Simulation summary

At the r2SCAN level, RuTiTe [F-43m] shows a static εr of 29.3.